First-principles data

1. rhombohedral calcium platinum silicide Ca₂Pt₃Si (space group No. 166): vdW-DF2 cell volume V (hexagonal axes) 358.9 Å³, number of formula units Z 3
2. monoclinic lithium vanadium oxide Li₂VO₃ (space group No. 15): r²SCAN+U cell volume V (24 atoms) 240.2 Å³
3. SnGeSSe (space group Pmc21): rev-vdW-DF2 cell volume V (8 atoms) 191.6 Å³
4. monoclinic nickel cobalt sulfide NiCoS₄ (space group No. 14): GGA-PBE cell volume V 172.2 Å³, number of atoms in the cell 12
5. Cd4S2SeTe (space group C2/m): optPBE-vdW cell volume V 382.1 Å³, number of formula units Z 2
6. cubic potassium barium niobium oxide K₃BaNb₄O₁₂ (space group No. 229): r²SCAN cell volume V 521.2 Å³, number of atoms in the cell 40
7. trigonal hafnium tantalum aluminum carbide Hf₃TaAl₂C₂ (space group No. 156): r²SCAN cell volume V (8 atoms) 126.9 Å³
8. tetragonal osmium iridium silicide Os₁₁IrSi₁₂ (space group No. 123): r²SCAN cell volume V 304.6 Å³, number of formula units Z 1, volume per atom 12.69 Å³